DFT results

Compound; Symmetry; Functional; Result
AcPtAl2Ge (actinium platinum aluminum germanide); I4mm, No. 107; DFT (r2SCAN); states at the Fermi level 0.26 per eV per atom
Ru3Ni2; Cmmm; DFT-PBEsol; bulk modulus 292 GPa